Computed values

## RaPdCd (space group P-62m)
DFT-PBE results
cell volume V (Z = 3): 265.1 Å³

## CoRh6Ag (space group P4/mmm)
PET-OMat-S (machine-learned potential) results
remark: not the ground state
cell volume V (Z = 1): 113.4 Å³

## LuThPt2 (space group Amm2)
DFT-r2SCAN results
cell volume V (Z = 2): 181.4 Å³

## BaCaPd4Bi4 (space group I4/mmm)
DFT-r2SCAN results
cell volume V: 532.0 Å³
number of formula units Z: 2
volume per atom: 26.60 Å³

## Sr3SnI8 (space group R-3m)
r2SCAN+rVV10 results
cell volume V (hexagonal axes, Z = 3): 1588 Å³

## TaNbCo6 (space group P4/mmm)
DFT-PBE results
cell volume V: 95.78 Å³
number of atoms in the cell: 8

## YGe3 (space group Cmcm)
DFT-r2SCAN results
cell volume V (16 atoms): 331.2 Å³

## Ba3ZnIn (space group Cmcm)
r2SCAN+rVV10 results
cell volume V: 823.2 Å³
number of atoms in the cell: 20